When As1 In1 Se1 Zn1 (space group R3m, #160) is calculated with r2SCAN+rVV10 and r2SCAN, the ⟨ħω_LO⟩ is 28 meV. When Ba2 Cr1 N3 (space group P1̄, #2) (at 300 K) is calculated with r²SCAN, the median mean free path of heat-carrying phonons is 44 nm, the median heat-carrier speed is 2.5 km s⁻¹ and the median lifetime of heat-carrying phonons is 15 ps. We ran r²SCAN on ordered Mg₀.₂Cd₀.₈Se (space group R3m, #160) (+2.4% biaxial strain in the (0001) plane) and found that its frequency of the lowest Γ-point optical mode (negative values denote imaginary frequencies) is 26.07 cm^-1. When Cu2 Ge1 O3 (space group Cc, #9) is calculated with r²SCAN, the Fröhlich coupling constant α for electrons is 1.30, the polaronic binding energy of a conduction electron is 51 meV, the electron polaron effective mass is 0.89 m0, the dimensionless Fröhlich hole–phonon coupling constant is 3.69, the h⁺ polaron binding energy is 148 meV and the ⟨ħω_LO⟩ is 39 meV. We ran r2SCAN with HSE06 band edges on a vacancy on the Sr sublattice in O6 Sn1 Sr1 Te1 (space group P312, #149) and found that its E_ZPL (electron capture, initial charge -1) is 2.87 eV, its Franck–Condon shift for electron capture at charge -1 is 1.24 eV, its avg. phonon energy (e⁻ capture at q = -1) is 60 meV, its lower bound on the Huang–Rhys factor S for electron capture in charge state -1 is 20.8, its classical NMP barrier (e⁻ capture, initial charge state -1) is 0.54 eV and its peak photon energy emitted if electron capture by the -1 charge state is radiative is 1.63 eV. When Au1 Cu1 Ga2 Se4 (space group I4̄2m, #121) is calculated with r²SCAN, the EFG V_zz (Cu) is -2.35 ×10²¹ V/m², the (V_xx − V_yy)/V_zz at the Cu site is 0.00, the magnitude of the Cu quadrupole coupling constant is 12.5 MHz, the max. NQR freq. (Cu) is 6.26 MHz, the EFG V_zz (Ga) is 1.70 ×10²¹ V/m² and the (V_xx − V_yy)/V_zz at the Ga site is 0.00. We ran r2SCAN+U on Ca2 Mo1 Nb1 O6 (space group P2₁/c, #14) (at 600 K) and found that its median mean free path of heat-carrying phonons is 15 nm, its median heat-carrier speed is 3.6 km s⁻¹ and its median lifetime of heat-carrying phonons is 3.5 ps. We ran r²SCAN on Dy2 Mg1 S4 (space group C2/m, #12) and found that its bulk modulus is 74 GPa. When PdTe₂/single-layer PbI₂ is calculated with r2SCAN+rVV10, the unrelaxed work of separation W_sep is 0.195 J/m^2, the equilibrium interlayer distance d_eq is 3.66 Å, the WF of the contact is 4.796 eV and the vacuum level (VL) shift due to the added sheet is -0.138 eV. When Ba2ErSbO6 (space group Fm-3m) is calculated with r²SCAN, the highest phonon frequency ω_max is 764 cm^-1, the phonon band center is 294 cm^-1, the Debye characteristic temperature from the first moment of the phonon spectrum is 565 K, the maximum phonon gap width Δω_max is 112 cm^-1, the phonon zero-point energy E_ZP is 54.8 meV atom⁻¹ and the isochoric specific heat capacity (298 K) is 0.310 kJ/(kg K). When Re3Ru on amorphous ZrO2 is calculated with r2SCAN with HSE06 band edges (remark: a learned potential made the glass; doubtful), the p-type SBH is 3.563 eV. When Hf4 Os4 Pd3 Ti2 (space group I4/mmm, #139) is calculated with r²SCAN, the enthalpy of formation is -0.72 eV per atom. We ran r²SCAN on Mn2 N2 Ni1 (space group C2/m, #12) and found that its PDOS(E_F) of nickel 3d orbitals per eV per atom of Ni is 0.87, its PDOS(E_F) of manganese 3d orbitals per eV per atom of Mn is 0.48 and its PDOS(E_F) of nitrogen 2p orbitals per eV per atom of N is 0.25. When Pb4ScTa3O13 (space group R3m) is calculated with r²SCAN, the EFG V_zz (Sc) is 1.83 ×10²¹ V/m², the (V_xx − V_yy)/V_zz at the Sc site is 0.00, the magnitude of the Sc quadrupole coupling constant is 9.73 MHz, the max. NQR freq. (Sc) is 2.09 MHz, the EFG V_zz (Ta) is -17.5 ×10²¹ V/m² and the (V_xx − V_yy)/V_zz at the Ta site is 0.59. When C₅H₆BiCl₄N (space group Cc, #9) is calculated with r2SCAN and r2SCAN+rVV10, the max. polar LO freq. is 3378 cm^-1. When cubic C(100) on a cubic MgTe₂(100) substrate is calculated with r2SCAN+rVV10 with HSE06 band edges, the band offset VBM(film) − VBM(substrate) is -0.857 eV and the band offset CBM(film) − CBM(substrate) is 2.71 eV.